Within PBEsol, Pd$_6$FeMg (Cmmm) is found to have a unit cell volume (Z = 4) of 461.4 Å³.
Within PBEsol, SnGe$_2$O$_6$ (P$\bar{3}$1m) is found to have a unit cell volume (9 atoms) of 91.86 Å³.
ZrTa2Al4 (I4/mmm) was studied in rSCAN, where its unit cell volume (Z = 2) equals 243.5 Å³.
Within r2SCAN, Y$_4$Ge$_3$SiO$_{14}$ (R$\bar{3}$m) is found to have a unit cell volume (hexagonal axes) of 714.8 Å³ and a number of atoms in the cell of 66.
Ga$_3$AlIn$_3$P$_2$As$_5$ (Cm) was studied in MACE-MPA-0 (machine-learned potential), where its unit cell volume (28 atoms) equals 707.3 Å³ and its volume per atom equals 25.26 Å³.
Nb$_3$Ta$_8$ (C2/m) was studied in PBEsol, where its unit cell volume equals 387.7 Å³ and its number of atoms in the cell equals 22.
In$_5$NP$_4$ (I$\bar{4}$) was studied in GFN1-xTB (tight binding), where its unit cell volume (20 atoms) equals 490.1 Å³.
PbLiF$_3$ (Pm$\bar{3}$m) was studied in PBEsol, where its unit cell volume equals 57.22 Å³ and its number of formula units Z equals 1.
Within r2SCAN, GaCo$_5$ (C2/m) is found to have a unit cell volume (12 atoms) of 135.6 Å³ and a volume per atom of 11.30 Å³.
TaRuN2 (P-6) was studied in MACE-MPA-0 (machine-learned potential), where its unit cell volume (Z = 3) equals 130.1 Å³.
BaRh12B6 (R-3m) was studied in r2SCAN, where its unit cell volume (hexagonal axes, Z = 3) equals 730.7 Å³ and its volume per atom equals 12.82 Å³.
WTa$_3$C$_4$ (C2/c) was studied in PBE, where its unit cell volume equals 347.8 Å³ and its number of atoms in the cell equals 32.
Within HSE06, LaBiO3 (R-3) is found to have a unit cell volume (hexagonal axes) of 524.0 Å³, a number of formula units Z of 6 and a volume per atom of 17.47 Å³.
Within PBEsol, Pb2SeSO6 (Pm) is found to have a unit cell volume of 150.2 Å³ and a number of formula units Z of 1.
Within r2SCAN, scandium tellurate (Sc$_2$TeO$_6$) (P321) is found to have a unit cell volume (27 atoms) of 318.9 Å³.
ordered Mg$_{0.5}$Zn$_{0.5}$Pd (Pm$\bar{3}$m) was studied in r2SCAN+SOC, where its unit cell volume equals 235.6 Å³, its number of atoms in the cell equals 16 and its volume per atom equals 14.73 Å³.